First-principles data

GGA-PBEsol predicts that Yb2CdS4 in Fd-3m has a spin magnetic moment of Yb of 0.45 Bohr magnetons.